First-principles data

## La2AgAu3 [#44]
r2SCAN results
energy above hull (E_hull): 51 meV atom⁻¹
E_coh: 4.21 eV atom⁻¹
density of states at the Fermi energy: 0.49 per eV per atom
unrenormalized Sommerfeld coefficient γ_0: 6.96 mJ/(mol K²)
theoretical density: 10.65 g/cm3
SOC-corrected formation energy: -0.725 eV atom⁻¹

## Zr2ZnSi [#38]
r2SCAN results
energy above hull (E_hull): 41 meV atom⁻¹
E_coh: 5.06 eV atom⁻¹
density of states at the Fermi energy: 0.56 per eV per atom
unrenormalized Sommerfeld coefficient γ_0: 5.28 mJ/(mol K²)
theoretical density: 6.23 g/cm3

## LaSc2Pt4Al [R-3m]
r2SCAN results
energy above hull (E_hull): 53 meV atom⁻¹
E_coh: 6.01 eV atom⁻¹
density of states at the Fermi energy: 0.75 per eV per atom
unrenormalized Sommerfeld coefficient γ_0: 14.08 mJ/(mol K²)
theoretical density: 11.13 g/cm3
SOC-corrected formation energy: -1.203 eV atom⁻¹

## SrAuZn2In [#44]
r2SCAN results
energy above hull (E_hull): 46 meV atom⁻¹
E_coh: 2.57 eV atom⁻¹
density of states at the Fermi energy: 0.49 per eV per atom
unrenormalized Sommerfeld coefficient γ_0: 5.75 mJ/(mol K²)
theoretical density: 7.87 g/cm3
SOC-corrected formation energy: -0.463 eV atom⁻¹

## CsCuAm2S4 [#63]
r2SCAN+rVV10 results
energy above hull (E_hull): 0.0 meV atom⁻¹
E_coh: 4.49 eV atom⁻¹
density of states at the Fermi energy: 0.61 per eV per atom
unrenormalized Sommerfeld coefficient γ_0: 11.44 mJ/(mol K²)
theoretical density: 6.78 g/cm3
SOC-corrected formation energy: -1.704 eV atom⁻¹

## HfCrAl5 [#123]
r2SCAN results
energy above hull (E_hull): 124 meV atom⁻¹
E_coh: 4.19 eV atom⁻¹
density of states at the Fermi energy: 0.37 per eV per atom
unrenormalized Sommerfeld coefficient γ_0: 6.16 mJ/(mol K²)
theoretical density: 5.09 g/cm3
SOC-corrected formation energy: -0.216 eV atom⁻¹

## MgCuSb [#194]
r2SCAN results
energy above hull (E_hull): 186 meV atom⁻¹
E_coh: 2.87 eV atom⁻¹
density of states at the Fermi energy: 0.11 per eV per atom
unrenormalized Sommerfeld coefficient γ_0: 0.75 mJ/(mol K²)
theoretical density: 5.69 g/cm3
SOC-corrected formation energy: -0.150 eV atom⁻¹

## ordered Hg0.5Cd0.5F [#166]
r2SCAN+rVV10 results
energy above hull (E_hull): 190 meV atom⁻¹
E_coh: 2.67 eV atom⁻¹
density of states at the Fermi energy: 0.09 per eV per atom
unrenormalized Sommerfeld coefficient γ_0: 0.40 mJ/(mol K²)
theoretical density: 6.94 g/cm3
SOC-corrected formation energy: -1.686 eV atom⁻¹

## Sn3TeS2 [#71]
r2SCAN+rVV10 results
energy above hull (E_hull): 107 meV atom⁻¹
E_coh: 3.51 eV atom⁻¹
density of states at the Fermi energy: 0.03 per eV per atom
unrenormalized Sommerfeld coefficient γ_0: 0.42 mJ/(mol K²)
theoretical density: 5.69 g/cm3
SOC-corrected formation energy: -0.324 eV atom⁻¹

## VNiIr [#8]
r2SCAN results
energy above hull (E_hull): 36 meV atom⁻¹
E_coh: 5.87 eV atom⁻¹
density of states at the Fermi energy: 0.72 per eV per atom
unrenormalized Sommerfeld coefficient γ_0: 5.07 mJ/(mol K²)
theoretical density: 13.28 g/cm3
SOC-corrected formation energy: -0.389 eV atom⁻¹

## Pt2AuIn [#139]
r2SCAN results
energy above hull (E_hull): 40 meV atom⁻¹
E_coh: 4.64 eV atom⁻¹
density of states at the Fermi energy: 0.27 per eV per atom
unrenormalized Sommerfeld coefficient γ_0: 2.56 mJ/(mol K²)
theoretical density: 17.31 g/cm3
SOC-corrected formation energy: -0.321 eV atom⁻¹

## Ca3YHf2As6 [#12]
r2SCAN results
energy above hull (E_hull): 27 meV atom⁻¹
E_coh: 4.76 eV atom⁻¹
density of states at the Fermi energy: 0.22 per eV per atom
unrenormalized Sommerfeld coefficient γ_0: 6.2 mJ/(mol K²)
theoretical density: 5.93 g/cm3
SOC-corrected formation energy: -1.397 eV atom⁻¹

## La3MgGa2 [#164]
r2SCAN results
energy above hull (E_hull): 61 meV atom⁻¹
E_coh: 3.66 eV atom⁻¹
density of states at the Fermi energy: 0.65 per eV per atom
unrenormalized Sommerfeld coefficient γ_0: 9.18 mJ/(mol K²)
theoretical density: 5.71 g/cm3

## V3FeCo4 [Amm2]
r2SCAN results
energy above hull (E_hull): 153 meV atom⁻¹
E_coh: 4.72 eV atom⁻¹
density of states at the Fermi energy: 0.58 per eV per atom
unrenormalized Sommerfeld coefficient γ_0: 11.04 mJ/(mol K²)
theoretical density: 7.92 g/cm3

## MnFeNi14 [#123]
r2SCAN results
energy above hull (E_hull): 17 meV atom⁻¹
E_coh: 4.64 eV atom⁻¹
density of states at the Fermi energy: 1.05 per eV per atom
unrenormalized Sommerfeld coefficient γ_0: 39.7 mJ/(mol K²)
theoretical density: 9.00 g/cm3

## In2GaSn2 [#12]
r2SCAN results
energy above hull (E_hull): 131 meV atom⁻¹
E_coh: 2.70 eV atom⁻¹
density of states at the Fermi energy: 0.46 per eV per atom
unrenormalized Sommerfeld coefficient γ_0: 5.45 mJ/(mol K²)
theoretical density: 7.09 g/cm3
SOC-corrected formation energy: 0.133 eV atom⁻¹

## PdPtB [#31]
r2SCAN results
energy above hull (E_hull): 11 meV atom⁻¹
E_coh: 5.63 eV atom⁻¹
density of states at the Fermi energy: 0.26 per eV per atom
unrenormalized Sommerfeld coefficient γ_0: 1.83 mJ/(mol K²)
theoretical density: 13.37 g/cm3
SOC-corrected formation energy: -0.280 eV atom⁻¹

## TiRuRh2 [#123]
r2SCAN results
energy above hull (E_hull): 80 meV atom⁻¹
E_coh: 5.97 eV atom⁻¹
density of states at the Fermi energy: 1.10 per eV per atom
unrenormalized Sommerfeld coefficient γ_0: 10.40 mJ/(mol K²)
theoretical density: 10.55 g/cm3

## La2Pd3ZnSi4 [P-4m2]
r2SCAN results
energy above hull (E_hull): 20 meV atom⁻¹
E_coh: 4.89 eV atom⁻¹
density of states at the Fermi energy: 0.34 per eV per atom
unrenormalized Sommerfeld coefficient γ_0: 8.0 mJ/(mol K²)
theoretical density: 7.00 g/cm3

## LaCu3In2 [#65]
r2SCAN results
energy above hull (E_hull): 28 meV atom⁻¹
E_coh: 3.71 eV atom⁻¹
density of states at the Fermi energy: 0.43 per eV per atom
unrenormalized Sommerfeld coefficient γ_0: 6.00 mJ/(mol K²)
theoretical density: 8.04 g/cm3

## ScCrPd6 [P4/mmm]
r2SCAN results
energy above hull (E_hull): 14 meV atom⁻¹
E_coh: 4.51 eV atom⁻¹
density of states at the Fermi energy: 0.88 per eV per atom
unrenormalized Sommerfeld coefficient γ_0: 16.56 mJ/(mol K²)
theoretical density: 10 g/cm3

## MgVPt6 [#123]
r2SCAN results
energy above hull (E_hull): 0.0 meV atom⁻¹
E_coh: 5.67 eV atom⁻¹
density of states at the Fermi energy: 0.80 per eV per atom
unrenormalized Sommerfeld coefficient γ_0: 15.04 mJ/(mol K²)
theoretical density: 17.35 g/cm3
SOC-corrected formation energy: -0.593 eV atom⁻¹

## ScNiSn2 [#63]
r2SCAN results
energy above hull (E_hull): 173 meV atom⁻¹
E_coh: 4.11 eV atom⁻¹
density of states at the Fermi energy: 0.42 per eV per atom
unrenormalized Sommerfeld coefficient γ_0: 3.92 mJ/(mol K²)
theoretical density: 6.84 g/cm3
SOC-corrected formation energy: -0.312 eV atom⁻¹

## B20 CoSi
r2SCAN results
energy above hull (E_hull): 0.0 meV atom⁻¹
E_coh: 5.18 eV atom⁻¹
density of states at the Fermi energy: 0.14 per eV per atom
unrenormalized Sommerfeld coefficient γ_0: 0.68 mJ/(mol K²)
theoretical density: 6.86 g/cm3
experimental value: Sommerfeld coefficient = 1.3 mJ/(mol K²), density = 6.56 g/cm³ (300 K)

## LiTl3Sb2S6 [#12]
r2SCAN results
energy above hull (E_hull): 70 meV atom⁻¹
E_coh: 3.02 eV atom⁻¹
density of states at the Fermi energy: 0.43 per eV per atom
unrenormalized Sommerfeld coefficient γ_0: 12.2 mJ/(mol K²)
theoretical density: 6.13 g/cm3
SOC-corrected formation energy: -0.430 eV atom⁻¹

## Sc6Ge2Te3S [#12]
r2SCAN results
energy above hull (E_hull): 17 meV atom⁻¹
E_coh: 4.85 eV atom⁻¹
density of states at the Fermi energy: 0.38 per eV per atom
unrenormalized Sommerfeld coefficient γ_0: 10.6 mJ/(mol K²)
theoretical density: 5.06 g/cm3
SOC-corrected formation energy: -1.368 eV atom⁻¹

## SrPd3Sb [#74]
r2SCAN results
energy above hull (E_hull): 54 meV atom⁻¹
E_coh: 3.99 eV atom⁻¹
density of states at the Fermi energy: 0.37 per eV per atom
unrenormalized Sommerfeld coefficient γ_0: 4.40 mJ/(mol K²)
theoretical density: 7.73 g/cm3
SOC-corrected formation energy: -0.660 eV atom⁻¹

## Mg3Rh2PtZn3 [#189]
r2SCAN results
energy above hull (E_hull): 111 meV atom⁻¹
E_coh: 3.34 eV atom⁻¹
density of states at the Fermi energy: 0.31 per eV per atom
unrenormalized Sommerfeld coefficient γ_0: 6.66 mJ/(mol K²)
theoretical density: 8.12 g/cm3
SOC-corrected formation energy: -0.427 eV atom⁻¹

## Fe2Al9 [P21/c]
r2SCAN results
energy above hull (E_hull): 35 meV atom⁻¹
E_coh: 3.92 eV atom⁻¹
density of states at the Fermi energy: 0.31 per eV per atom
unrenormalized Sommerfeld coefficient γ_0: 7.9 mJ/(mol K²)
theoretical density: 3.57 g/cm3

## HfZrTiZn [#99]
r2SCAN results
energy above hull (E_hull): 55 meV atom⁻¹
E_coh: 4.67 eV atom⁻¹
density of states at the Fermi energy: 0.95 per eV per atom
unrenormalized Sommerfeld coefficient γ_0: 9.00 mJ/(mol K²)
theoretical density: 8.29 g/cm3
SOC-corrected formation energy: -0.118 eV atom⁻¹

## Ba3ZrNb2O9 [#164]
r2SCAN results
energy above hull (E_hull): 13 meV atom⁻¹
E_coh: 6.61 eV atom⁻¹
density of states at the Fermi energy: 0.26 per eV per atom
unrenormalized Sommerfeld coefficient γ_0: 9.3 mJ/(mol K²)
theoretical density: 6.52 g/cm3

## Cr2P [#189]
r2SCAN results
energy above hull (E_hull): 0.0 meV atom⁻¹
E_coh: 3.86 eV atom⁻¹
density of states at the Fermi energy: 0.58 per eV per atom
unrenormalized Sommerfeld coefficient γ_0: 4.14 mJ/(mol K²)
theoretical density: 5.66 g/cm3